Calculated properties

TiHg [#123] by r2SCAN meta-GGA → crystallographic density Dx 11.09 g cm⁻³, E_compound − E_competing phases -29 meV per atom, cohesive energy (E_coh) 2.70 eV atom⁻¹, DOS at the Fermi level 0.67 per eV per atom
HgP2 [#194] by vdW-DF-cx → crystallographic density Dx 6.66 g cm⁻³, E_compound − E_competing phases 32 meV per atom
TlCu(SO4)(OH) [#11] by r2SCAN+U+rVV10 → crystallographic density Dx 5.62 g cm⁻³, E_compound − E_competing phases -8 meV per atom
BaLa2O4 [#227] by r2SCAN meta-GGA → crystallographic density Dx 5.51 g cm⁻³, E_compound − E_competing phases 22 meV per atom, cohesive energy (E_coh) 6.45 eV atom⁻¹